Compound, Space group, System, Theory, Remark, Result
MnGa2Te3S, P1, at 600 K, r2SCAN+rVV10, -, lattice heat conductivity 2.4 W m-1 K-1; isotopically pure κph 2.4 W m-1 K-1; κL at 100 nm grain size 1.5 W m-1 K-1; phonon thermal diffusivity 1.7 mm²/s; ρc_v 1.43 MJ/(m³ K); heat-capacity-weighted anharmonic linewidth-to-frequency ratio in percent 2.8
Co1 In1 S2, R-3m, -, r2SCAN meta-GGA, -, "stiffness matrix element C13 32.04 GPa; stiffness matrix element C33 139.1 GPa; stiffness matrix element C44 23.71 GPa; Poisson's ratio from the Hill-averaged bulk and shear moduli 0.308; speed of sound (longitudinal, polycrystalline) 4.694 km s⁻¹; S-wave velocity of the polycrystalline material 2.471 km s⁻¹"
Au1 I2 Na1, P63/mmc, -, DFT (PBEsol), -, ε(0) 4.9
Ge1 Na1 Nd3 S7, P63, -, r2SCAN meta-GGA, 4f levels left out, band-gap shift per unit pressure -20.6 meV/GPa; calculated band gap volume deformation potential 1.39 eV; calculated logarithmic volume derivative of the minimum direct bandgap 0.88 eV; B 67.4 GPa
ordered KAgSe0.5Te0.5, P-6m2, -, N12, -, compression modulus 26 GPa
Ag3RuI2Cl6, C2/m, -, r2SCAN+rVV10, -, formation energy from the elements -0.60 eV/atom
Ag2 Ca1 Sn2, C2/m, -, r2SCAN meta-GGA, -, ⟨ε2^inter⟩ (800–2500 nm) 17
Ac2 H4 S2 Sr1, I4/mmm, temp. 600 K, r2SCAN meta-GGA, -, frequency ω at which the normalized cumulative κL reaches 50% 57 cm-1; frequency ω at which the normalized cumulative κL reaches 90% 113 cm-1
orthorhombic CsPbBr3, -, -, DFT (PBEsol), -, lowest optical phonon frequency at Γ (imaginary shown as negative) 18.68 cm-1; average high-frequency dielectric constant 4.087; directionally averaged long-wavelength refractive index 2.022
C10H10AuClN2S2, C2/c, -, r2SCAN+rVV10, -, mean Bader charge on nitrogen atoms -1.38 e; mean Bader charge on hydrogen atoms 0.19 e; mean Bader charge on gold atoms 0.09 e; mean Bader charge on carbon atoms 0.16 e; mean Bader charge on sulfur atoms -0.09 e; mean Bader charge on chlorine atoms -0.75 e
Cr1 Ga1 O8 Pt2, Cmmm, -, r2SCAN meta-GGA, -, "√⟨u_a²⟩ of Cr at 298 K 0.058 Å; root mean square displacement (RMSD) of Cr along the crystallographic b axis at 298 K 0.058 Å; u_rms,∥c(Cr, 298 K) 0.050 Å; √⟨u_a²⟩ of O at 298 K 0.079 Å; root mean square displacement (RMSD) of O along the crystallographic b axis at 298 K 0.069 Å; u_rms,∥c(O, 298 K) 0.059 Å"
Mg4NiSn, Immm, -, r2SCAN meta-GGA, -, imaginary part of the interband dielectric function at 0.5 eV 49; imaginary part of the interband dielectric function at 0.75 eV 34; imaginary part of the interband dielectric function at 1 eV 30; imaginary part of the interband dielectric function at 1.25 eV 54; imaginary part of the interband dielectric function at 1.5 eV 53; imaginary part of the interband dielectric function at 2 eV 33